Simulation summary

With r²SCAN shifted to the HSE06 gap+SOC, we obtain for Pb(SH)2 [Pm] a theoretical blueshift of the absorption onset from the bandgap of 0.21 eV, a direct absorption edge (α = 10 μm⁻¹) of 2.25 eV, a direct-transition absorption coefficient α(589 nm) of 6.4 per μm and a photovoltaic efficiency limit of a 0.5 μm film from direct optical transitions of 25.1 %. Calculations on zirconium arsenide (Zr2As) [P-62m] with r2SCAN yield a reflectivity for light of wavelength 450 nm of 41 %, a reflectivity for light of wavelength 550 nm of 62 %, a reflectivity for light of wavelength 633 nm of 64 % and a reflectivity for light of wavelength 650 nm of 65 %. Calculations on ZrVB4 [P6/mmm] with r2SCAN yield a compression modulus of 264 GPa. With vdW-DF3-opt1, we obtain for In3AlP3As [Pmm2] a cell volume per atom of 24.9 Å3/atom. With r2SCAN, we obtain for the (01-1) facet of lanthanum gadolinium oxide (La5Gd3O12) [P1] (outermost layer O, subsurface LaO2, from the bulk band edges) a surface electron affinity (EA) of 0.51 eV. Calculations on copper vanadium oxide (CuV3O8) [P-1] with r2SCAN yield a Pugh's ductility index (B/G) of 1.52, a longitudinal sound velocity of 5.37 km s⁻¹, a transverse speed of sound of 3.18 km s⁻¹, a Debye-averaged speed of sound of 3.53 km s⁻¹, a T_D of 452 K and a lower limit of lattice thermal conductivity of 1.2 W/m-K. With PET-OMat-S (machine-learned potential), we obtain for the W-Pt-Ag compound WPt4Ag3 [I4/mmm] a cell volume per atom of 16.3 Å3/atom. Calculations on Mg2SnBi [P4/mmm] with r²SCAN+rVV10 yield a compression modulus of 50 GPa. With r²SCAN+rVV10, we obtain for C8H4KNO2 (potassium phthalimide) [P21/c] an energy above the convex hull of 187 meV atom⁻¹, a cohesive energy per atom of 5.53 eV per atom and a density ρ of 1.72 g/cm³. With r²SCAN with HSE06's shift, we obtain for a-Ge–Sb–Te–Se (20 at.% Ge, 29 at.% Sb, 44 at.% Te and 7 at.% Se) (remark: a learned potential made the glass) a refractive index n at λ = 1550 nm of 5.160. Calculations on the Ca-Co-Ir compound Ca2CoIr2 [Immm] with r2SCAN yield a normalized volume derivative of the magnetic moment, (V/M)(dM/dV) of 0.30 and a bulk modulus of elasticity of 96.6 GPa. With r²SCAN with HSE06 band edges, we obtain for a H interstitial defect in BaPbF6 (barium hexafluoroplumbate) [R-3] a zero-phonon line energy E_ZPL for capture of a hole by the defect with charge -1 of 3.94 eV, a structural relaxation energy after a defect of charge -1 captures a hole of 2.10 eV, a photoluminescence peak energy for radiative recombination of a valence-band hole with the defect in charge state -1 of 1.85 eV and a spectral width of the emission at room temperature (h⁺ capture, initial q = -1) of 0.81 eV. With r²SCAN+D3, we obtain for Ga2SnGeS6 [Fdd2] a theoretical band gap E_g of 1.55 eV. Calculations on tetragonal GeO2 (101) covered by ZnTiO3 (0001) with r²SCAN+rVV10 yield a smallest cross-interface atomic separation of 2.05 Å. With r2SCAN, we obtain for BaVTeO6 [P-31c] a shear modulus of 41 GPa and a modulus of elasticity of 108 GPa. With HSE06, we obtain for a vacancy on the Ti sublattice in monoclinic barium orthotitanate a trap level E_t − E_v (+/0) of 2.06 eV, a trap depth E_c − E_t (+/0) of 3.71 eV, a trap level E_t − E_v (0/2−) of 2.49 eV, a trap depth E_c − E_t (0/2−) of 3.27 eV, a trap level E_t − E_v (2−/4−) of 3.08 eV and a trap depth E_c − E_t (2−/4−) of 2.69 eV.